[r2SCAN] GdY3O6 (C2): total magnetic moment = 0.00 μB per formula unit
[r2SCANh] iseite (Mn2Mo3O8): total magnetic moment = 0.00 μB per formula unit
[r2SCAN] B2ScTc (No. 62): total magnetic moment = 0.00 μB per formula unit
[r2SCAN+D4] Mo2SeS3 (P3m1): total magnetic moment = 0.00 μB per formula unit
[r2SCAN] Ba2O6TaTi (No. 225) (remark: the magnetic order is undecided): total magnetic moment = 0.00 μB per formula unit
[r2SCAN] Ir2Sr2Zn (No. 71): total magnetic moment = 0.72 μB per formula unit
[WC] Hf2S6V (No. 148) (remark: another spin order may be lower): total magnetic moment = 1.01 μB per formula unit
[r2SCAN] Ir4PdTa3 (No. 123): total magnetic moment = 0.00 μB per formula unit
[PBE+U] BiNaNi2O4 (No. 129): total magnetic moment = 0.00 μB per formula unit
[r2SCAN] Co3Pt (No. 139): total magnetic moment = 6.25 μB per formula unit
[r2SCAN] CaCdHf2O6 (No. 146): total magnetic moment = 0.00 μB per formula unit
[EV93] Ba2EuSb2 (P-3m1) (remark: another spin order may be lower): total magnetic moment = 7.00 μB per formula unit